Computed values

Q: What does r2SCAN+rVV10 give for PtN$_2$Se$_2$ (C2/m)?
A: The isochoric heat capacity (50 K) is 47.0 J/(mol K), the isochoric heat capacity (100 K) is 83.5 J/(mol K), the isochoric heat capacity (200 K) is 106.0 J/(mol K), the isochoric heat capacity (298 K) is 111.5 J/(mol K), the isochoric heat capacity (600 K) is 116.0 J/(mol K) and the isochoric heat capacity (1000 K) is 119.5 J/(mol K).

Task: estimate the DFT-r2SCAN result for Ba$_2$ZnGe$_3$ (Fmmm).
Answer: energy above hull 19 meV/atom, cohesive energy 3.47 eV/atom, states at Fermi level 0.47 per eV per atom, unenhanced Sommerfeld coefficient 6.60 mJ/(mol K²) and density 5.63 g/cm³

Q: What does r2SCAN+U give for TiTaO$_4$ (I4$_1$md)?
A: The isochoric heat capacity (50 K) is 14.4 J/(mol K), the isochoric heat capacity (100 K) is 42.0 J/(mol K), the isochoric heat capacity (200 K) is 88.2 J/(mol K), the isochoric heat capacity (298 K) is 112.8 J/(mol K), the isochoric heat capacity (600 K) is 138.0 J/(mol K) and the isochoric heat capacity (1000 K) is 145.2 J/(mol K).

Task: estimate the r2SCAN+rVV10, harmonic, at constant volume result for CsZnIn$_2$As$_3$ (P4$_2$/mmc).
Answer: harmonic heat capacity at 298 K by r2SCAN 168.0 J/(mol K)

Task: estimate the DFT-r2SCAN result for La3Co2Ga2N3 (I4/mmm).
Answer: energy above hull 72 meV/atom, cohesive energy 5.07 eV/atom, states at Fermi level 0.39 per eV per atom, unenhanced Sommerfeld coefficient 9.2 mJ/(mol K²) and density 7.09 g/cm³

Task: estimate the PBEsol, harmonic, at constant volume result for Fe3CoSi4 (P3).
Answer: harmonic heat capacity at 298 K by PBEsol 166.4 J/(mol K)

Task: estimate the PBEsol+DMFT result for Zr4FeCu3 (P4/mmm).
Answer: electronic heat capacity coefficient γ 33.304 mJ/(mol K²)

Q: What does DFT-r2SCAN give for Sr$_2$MgIrO$_6$ (I4/m)?
A: The vibrational entropy (50 K) is 17 J/(mol K), the vibrational entropy (100 K) is 60 J/(mol K), the vibrational entropy (200 K) is 148 J/(mol K), the vibrational entropy (298 K) is 220 J/(mol K), the vibrational entropy (600 K) is 372 J/(mol K) and the vibrational entropy (1000 K) is 494 J/(mol K).

Task: estimate the DFT-r2SCAN result for Ca3Ag4Au4 (Immm).
Answer: energy above hull 53 meV/atom, cohesive energy 3.33 eV/atom, states at Fermi level 0.33 per eV per atom, unenhanced Sommerfeld coefficient 8.6 mJ/(mol K²), density 9.07 g/cm³ and formation energy with spin-orbit coupling -0.474 eV/atom

Q: What does PBEsol+DMFT give for LiCa$_2$RuO$_6$ (I4/m) (+1.6% [110] uniaxial strain, lateral dimensions fixed)?
A: The electronic heat capacity coefficient γ is 22.03 mJ/(mol K²).

Task: estimate the DFT-r2SCAN result for Nb3W13 (Amm2).
Answer: energy above hull 11 meV/atom, cohesive energy 7.72 eV/atom, states at Fermi level 0.38 per eV per atom, unenhanced Sommerfeld coefficient 14.4 mJ/(mol K²), density 17.06 g/cm³ and formation energy with spin-orbit coupling -0.036 eV/atom

Q: What does DFT-r2SCAN give for Ba$_2$IrCuGa$_6$ (R$\bar{3}$m)?
A: The energy above hull is 64 meV/atom, the cohesive energy is 3.66 eV/atom, the states at Fermi level is 0.42 per eV per atom, the unenhanced Sommerfeld coefficient is 9.8 mJ/(mol K²), the density is 7.14 g/cm³ and the formation energy with spin-orbit coupling is -0.447 eV/atom.